Simulation summary

K2Pb(SeO4)2 (space group R-3m) by r²SCAN shifted to the HSE06 gap + SOC -> direct absorption onset at α = 1 μm⁻¹ 5.36 eV, computed absorption onset energy minus bandgap 0.40 eV, direct absorption onset at α = 10 μm⁻¹ 5.36 eV, absorption coefficient at 589 nm from direct transitions 0.00 per μm, ideal solar cell efficiency for a 0.5 μm thick absorber with direct absorption only 0.0 %